{"formula": "ZrAgGa", "sg": "No. 194", "xc": "PET-OMat-S (machine-learned potential)", "cell volume V (6 atoms) [Å³]": 111.4}
{"formula": "hexagonal divanadium nitride", "xc": "r2SCAN meta-GGA", "unit cell volume [Å³]": 92.97, "number of formula units Z": 3}
{"formula": "Mg₃Ni₂O₆", "sg": "No. 139", "xc": "r2SCAN meta-GGA", "unit-cell volume (22 atoms) [Å³]": 224.2}
{"formula": "Ga3AsN2", "sg": "Cmc21", "xc": "DFT (PBEsol)", "unit cell volume (Z = 4) [Å³]": 343.6}
{"formula": "lead monotelluride (PbTe)", "sg": "No. 194", "xc": "r2SCAN+rVV10", "conventional cell volume [Å³]": 139.4, "number of atoms in the cell": 4, "volume per atom [Å³]": 34.85}
{"formula": "MoNiP₂", "sg": "No. 194", "xc": "r2SCAN meta-GGA", "volume of the conventional unit cell (8 atoms) [Å³]": 107.0, "volume per atom [Å³]": 13.38}
{"formula": "barium difluoride (BaF₂)", "sg": "No. 194", "xc": "BLYP", "volume of the unit cell (6 atoms) [Å³]": 110.3}
{"formula": "Sr₂TiSnO₆", "sg": "No. 225", "xc": "PW91", "volume of the conventional unit cell [Å³]": 518.7, "number of atoms in the cell": 40}